Crystal  Symmetry  Method  Result
rhombohedral Hf$_{2}$V$_{3}$N$_{5}$  No. 166  SevenNet-l3i5 (machine-learned potential)  unit cell volume (hexagonal axes, 30 atoms) 295.8 Å³; volume per atom 9.859 Å³
Mn$_{2}$SiO$_{4}$ olivine  -  revTPSS  unit cell volume 323.1 Å³; number of formula units Z 4
orthorhombic Hg$_{4}$Se$_{2}$STe  No. 38  SevenNet-l3i5+D3(BJ) (machine-learned potential)  unit cell volume 481.0 Å³; number of formula units Z 2; volume per atom 30.06 Å³
cubic Ba$_{6}$HfO$_{8}$  No. 225  r²SCAN  unit cell volume (Z = 4) 1243 Å³
orthorhombic BeSiO$_{3}$  No. 21  r²SCAN  unit cell volume 181.4 Å³; number of atoms in the cell 20
Pt4Cu5  I4/mmm  PET-OMat-S (machine-learned potential)  unit cell volume 244.8 Å³; number of formula units Z 2; volume per atom 13.60 Å³
rhombohedral MgCdGe$_{2}$O$_{6}$  No. 146  PET-MAD-S 1.6 (machine-learned potential)  unit cell volume (hexagonal axes) 314.2 Å³; number of atoms in the cell 30
LiZrIrSn  F-43m  r²SCAN  unit cell volume (16 atoms) 269.4 Å³